Within r2SCAN+rVV10, Si0.56Mg0.38Al0.06O1.59 glass (remark: a learned potential made the glass) is found to have a harmonic phonon specific heat at 100 K of 0.272 J g⁻¹ K⁻¹, a harmonic phonon specific heat at 150 K of 0.444 J g⁻¹ K⁻¹, a harmonic phonon specific heat at 200 K of 0.585 J g⁻¹ K⁻¹, a harmonic phonon specific heat at 250 K of 0.700 J g⁻¹ K⁻¹, a harmonic phonon specific heat at room temperature of 0.792 J g⁻¹ K⁻¹ and a harmonic phonon specific heat at 400 K of 0.926 J g⁻¹ K⁻¹.